GeSiS4 [P-4m2, #115] was studied in LDA, where its conventional cell volume equals 122.5 Å³ and its number of formula units Z equals 1.
UCdNa2Cl8 [P2/m, #10] was studied in r²SCAN+U, where its cell volume (Z = 1) equals 331.4 Å³.
MgPbO3 [R-3, #148] was studied in HSE06, where its volume of the conventional unit cell (hexagonal axes, 30 atoms) equals 362.4 Å³.
Within MACE-MPA-0 (machine-learned potential), AlAgZr [I4mm, #107] is found to have a volume of the unit cell of 109.5 Å³ and a number of atoms in the cell of 6.
WLi2Cl6 [C2/m, #12] was studied in r²SCAN+rVV10, where its unit cell volume equals 398.5 Å³, its number of atoms in the cell equals 18 and its volume per atom equals 22.14 Å³.
Mg4PdTl [I422] was studied in PET-OMat-S (machine-learned potential), where its unit cell volume (Z = 2) equals 258.6 Å³.
tau-Co23B6 was studied in r2SCAN, where its unit cell volume (116 atoms) equals 1112 Å³.
Within r²SCAN+SOC, AlZn2Cu [Pmm2, #25] is found to have a volume of the unit cell (Z = 1) of 54.29 Å³.
Within rev-vdW-DF2, Lu2PdAg [P4/mmm] is found to have a unit cell volume of 84.03 Å³, a number of atoms in the cell of 4 and a volume per atom of 21.01 Å³.
C20H20S2 [P-1] was studied in PET-MAD-S 1.6+D3(BJ) (machine-learned potential) (remark: doubtful: it relaxed to a cell whose proportions differ from the given one's by over 8%), where its unit cell volume equals 397.4 Å³, its number of formula units Z equals 1 and its volume per atom equals 9.461 Å³.
Within r2SCAN, MgSn(AsO4)2 [C2/m] is found to have a unit cell volume of 294.2 Å³, a number of formula units Z of 2 and a volume per atom of 12.26 Å³.
Pd3NiBa2P8 [P-4m2, #115] was studied in HSE06, where its unit-cell volume (Z = 1) equals 268.6 Å³.
Within r2SCAN, NiNdGe2 [Cmcm, #63] is found to have a volume of the conventional unit cell (16 atoms) of 296.6 Å³.
Within r2SCAN, Co7W [P-6m2, #187] is found to have a cell volume V (Z = 1) of 88.64 Å³.
Within PET-OMAD-S (machine-learned potential), Sn3SeTe2 [P-3m1] is found to have a unit cell volume (6 atoms) of 176.0 Å³.
HfNbSe4 [P2/m] was studied in PBE+D3(BJ), where its volume of the conventional unit cell (Z = 1) equals 132.9 Å³.
Within PET-OMAD-S+D3(BJ) (machine-learned potential), cubic SrTiO3 [Pm-3m] is found to have a unit cell volume of 57.65 Å³ and a number of atoms in the cell of 5.
Within MACE-MPA-0 (machine-learned potential), tetragonal double perovskite AuAgCs2Cl6 is found to have a volume of the unit cell of 633.5 Å³ and a number of atoms in the cell of 20.
AlIrSc2 [Fm-3m, #225] was studied in r2SCAN, where its conventional cell volume equals 283.5 Å³, its number of atoms in the cell equals 16 and its volume per atom equals 17.72 Å³.
ZnCdTe2 [Pmc21, #26] was studied in PBEsol, where its cell volume equals 247.4 Å³ and its number of formula units Z equals 2.
Within PBE, AlIn3Sb4 [R3m, #160] is found to have a cell volume (hexagonal axes, 24 atoms) of 845.5 Å³.
Pt5Pd [C2/m, #12] was studied in r2SCAN, where its volume of the unit cell equals 182.5 Å³ and its number of formula units Z equals 2.
Hf26Nb2Mo4C19N13 [P4/mmm] was studied in r2SCAN, where its cell volume V (64 atoms) equals 759.0 Å³.
Within PBEsol, SrCaNi4F12 [C2/m] is found to have a unit-cell volume of 472.8 Å³ and a number of formula units Z of 2.
Within r2SCAN, Co13Pd2 [P-1, #2] is found to have a unit cell volume (Z = 1) of 171.5 Å³.
Within PET-OMat-S (machine-learned potential), Zr4YO9 [P1, #1] is found to have a conventional cell volume (14 atoms) of 173.9 Å³.
Within r²SCANh, half-Heusler SnNiTh is found to have a unit cell volume of 280.9 Å³, a number of atoms in the cell of 12 and a volume per atom of 23.41 Å³.
Ba3Sb4O [P21/c, #14] was studied in r²SCAN+rVV10, where its conventional cell volume (Z = 4) equals 1079 Å³ and its volume per atom equals 33.72 Å³.
Within r2SCAN, EuZn [Pm-3m] is found to have a unit cell volume of 51.44 Å³ and a number of atoms in the cell of 2.
Within r2SCAN, Ti3Zn2O8 [P21/c, #14] is found to have a unit-cell volume (Z = 2) of 265.5 Å³.
Within MS2, beta-RuP4 is found to have a unit cell volume of 232.7 Å³ and a number of atoms in the cell of 15.
huntite-type TbGa3B4O12 was studied in r2SCAN, where its unit cell volume (hexagonal axes, 60 atoms) equals 576.0 Å³.